Calculated properties

NaMgBi in P6̄2m; DFT-r2SCAN; conventional cell volume 248.2 Å³; number of atoms in the cell 9; volume per atom 27.58 Å³
Rb₂RuO₂Cl₄ in I4/mmm; AM05; unit cell volume (Z = 2) 480.2 Å³; volume per atom 26.68 Å³
Zn₃SnS₂F₆ in P3̄m1; DFT-r2SCAN; unit cell volume 181.2 Å³; number of formula units Z 1
CdSnPBi in R3m; PBE+D3(BJ); conventional cell volume (hexagonal axes, 12 atoms) 375.0 Å³
Ta₃Pt in Pm3̄n; DFT (LDA); volume of the unit cell 132.3 Å³; number of formula units Z 2
Sr₂AuSn in Amm2; rev-vdW-DF2 (remark: doubtful: it relaxed to a cell whose proportions differ from the given one's by over 8%); conventional cell volume (Z = 2) 255.5 Å³
Li₂PbWO₆ in P4/m; MACE-MPA-0 (machine-learned potential); cell volume V 125.6 Å³; number of formula units Z 1
LaCoMnSi2 in I-4m2; DFT-PBEsol; unit cell volume (10 atoms) 158.9 Å³
NaMnS2 in I-42d; DFT-r2SCAN; unit-cell volume 334.7 Å³; number of formula units Z 4
CsAgCaTe2 in I-4m2; DFT-PBEsol; volume of the unit cell (10 atoms) 353.3 Å³
BaMnO₂ in I4̄2d; DFT-r2SCAN; unit-cell volume (Z = 4) 263.8 Å³
KIn₄Br₅ in I4/m; r2SCAN+rVV10; unit-cell volume 702.8 Å³; number of formula units Z 2
Sn₂PtSe₆ in P3̄m1; PBE+D3(BJ); cell volume V (9 atoms) 210.8 Å³
AlIn3S4 in Pm-3m; PET-OMat-S (machine-learned potential); unit cell volume (8 atoms) 174.5 Å³
CaBaP2Te3Se3 in P1; HSE06+D3; cell volume V 307.8 Å³; number of atoms in the cell 10
β-NbPt₃; DFT-PBEsol; cell volume 245.8 Å³; number of atoms in the cell 16
Cu₂HgPbSeTe₃ in Cm; DFT-PBEsol; unit cell volume (16 atoms) 461.7 Å³
SrAl₂NbO₆ in I4̄2m; DFT-r2SCAN; unit cell volume (20 atoms) 199.8 Å³
Y₃ScPt₄ in P4/mmm; r2SCAN+SOC; unit cell volume 161.6 Å³; number of formula units Z 1
Cd₂SSe in R3m; Stillinger-Weber (force field); unit cell volume (hexagonal axes) 1259 Å³; number of formula units Z 12
GaAlNAs in P3m1; DFT-PBE; unit cell volume 68.46 Å³; number of atoms in the cell 4
Ge2S2SeTe in Cm; r2SCAN+rVV10; unit cell volume 279.5 Å³; number of formula units Z 2
Ge₂Se₃ in R3̄m; DFT-r2SCAN; volume of the unit cell (hexagonal axes) 344.2 Å³; number of formula units Z 3
(CNCl)2(CO2) in P-3m1; r2SCAN+D4; cell volume V 164.5 Å³; number of atoms in the cell 9